First-principles data

When ZrNi3Zn2 in P-3m1 is calculated with r²SCAN, the cell volume is 157.7 Å³ and the number of formula units Z is 2.
We ran GGA-PBEsol on Sr3BiBr3 in Pm-3m and found that its cell volume is 262.2 Å³ and its number of atoms in the cell is 7.
We ran PET-MAD-S 1.6 (machine-learned potential) on Ag5Au3 in P4/mmm and found that its unit cell volume (Z = 1) is 140.6 Å³.
We ran r²SCAN on KTlHfF6 in P312 and found that its conventional cell volume (Z = 1) is 179.0 Å³ and its volume per atom is 19.89 Å³.
When LaSnP2 in P4/mmm is calculated with r²SCAN, the unit cell volume (4 atoms) is 102.0 Å³.
When Pb3TiZr2O9 in Cmmm is calculated with WC, the cell volume is 410.2 Å³ and the number of atoms in the cell is 30.
We ran r²SCAN on AgCaCl3 in Cmcm and found that its unit cell volume (Z = 4) is 479.8 Å³ and its volume per atom is 23.99 Å³.
When YPd4Ag in F-43m is calculated with r²SCAN, the unit cell volume is 419.3 Å³, the number of atoms in the cell is 24 and the volume per atom is 17.47 Å³.
When CsRbZrF6 in P3m1 is calculated with GGA-PBEsol, the unit cell volume is 165.5 Å³ and the number of formula units Z is 1.
We ran PW91 on GaBP2 in P-4m2 and found that its unit cell volume is 129.0 Å³ and its number of atoms in the cell is 8.
When Hf2Ni2AlAs in I-42d is calculated with HSE06, the unit-cell volume (24 atoms) is 400.1 Å³.
When tetragonal hafnium(IV) oxide is calculated with LDA, the unit-cell volume (6 atoms) is 63.14 Å³ and the volume per atom is 10.52 Å³.